First-principles data

Q: What does r2SCAN give for Zr3Mn3BAs2 in P-62m?
A: The volume of the unit cell is 141.0 Å³ and the number of formula units Z is 1.